r²SCAN with HSE06 band edges gives Cl on O's site in BaZnO2 (space group P3121) (remark: further charges may be stable) a number of unpaired spins in charge state +1 of 0.00 and a number of unpaired spins in charge state 0 of 1. r²SCAN with HSE06 band edges gives N on O's site in zircon-type ScPO4 (space group I41/amd) a number of unpaired spins in charge state +1 of 2, a number of unpaired spins in charge state 0 of 1 and a number of unpaired spins in charge state -1 of 0.00.